Within HSE06 hybrid DFT, MgZnGa2Al2O8 (space group Imm2) ((001) plane strained biaxially by -1%) is found to have a longest distance from Mg to its first shell of neighbours of 1.961 Å and a strain normal to the (001) plane of 1.128 %.